Cu₃As in Pm3̄m, No. 221 by DFT-r2SCAN -> ε_1 at 633 nm -3.7, Im(ε) at 633 nm 9.8
K₂InUBr₆ in C2/m, No. 12 by DFT-HSE06 -> largest magnitude of the magnetisation integrated over one U-centred atomic sphere 2.78 Bohr magnetons
NaBi₂NbO₆ in P2₁/c, No. 14, (010) face, 12.1 Å thick film by DFT-r2SCAN -> surface ionisation energy 5.96 eV
Nb3Mo4 in R3m, neutral Nb vacancy (site 2 of 3), 28-atom cell, Mo-rich by MS-B86bl (remark: doubtful: it includes the strain energy of another functional's geometry) -> E_form 3.50 eV
LiFeMo₂O₈ in P1̄, No. 2 by r²SCAN+U -> K/μ 1.98, longitudinal sound velocity 4.74 km s⁻¹, transverse elastic wave velocity v_t 2.60 km s⁻¹, average elastic wave velocity v_m 2.90 km s⁻¹, Debye temperature 364 K, κ_min 0.98 W m-1 K-1
ErWB₄ in Cmmm, No. 65, (131) face by DFT-r2SCAN -> surface energy σ 2.53 J/m²
Ag₅Si in Amm2, No. 38, uniaxial strain ∥ [100]: +3%, transverse dimensions constant by PET-MAD-S 1.6 (machine-learned potential) -> strain-induced change in total energy 6.298 meV per atom, σ (uniaxial, tension positive) 3.705 GPa
La₆AgTe₅ in C2/m, No. 12 by r²SCAN+rVV10 -> electronic density of states at the Fermi level N(E_F) 0.59 per eV per atom
Zr₂Cu₂Au in P4/mbm, No. 127 by DFT-r2SCAN -> N_4d(E_F) of Zr in states/(eV·Zr atom) 1.50, N_3d(E_F) of Cu in states/(eV·Cu atom) 0.17, N_5d(E_F) of Au in states/(eV·Au atom) 0.12
La6InBi in P4/mmm by DFT-r2SCAN -> reflectivity (450 nm) 52 %, reflectivity (550 nm) 59 %, reflectivity (633 nm) 66 %, reflectivity (650 nm) 67 %
Ca₂Rh₅B₄ in Fmmm, No. 69 by DFT-r2SCAN -> relative increase in electrical resistivity with temperature at 300 K 0.42 % per K, volume resistivity at 77 K 4.9 uOhm cm, electrical resistivity ρ at 300 K of a 8 nm wire oriented along the most favourable of the three axes 59 uOhm cm, 300 K current-weighted mean free path of conduction electrons 6.0 nm, Drude momentum relaxation time at 300 K 8.9 fs, electronic part of the thermal conductivity at 300 K derived from the electrical resistivity via the W–F law 17 W m-1 K-1
Ag₂CdSiTe₂Se₂ in C2, No. 5, Se monovacancy, Δμ at the growth limit of lowest defect ΔH_f by r²SCAN+rVV10 with HSE06 band edges -> E_f(q = +2, E_F = E_VBM) 1.22 eV, E_f(q = 0, E_F = E_VBM) 1.16 eV, E_f(q = -1, E_F = E_VBM) 2.25 eV, E_f(q = -2, E_F = E_VBM) 3.65 eV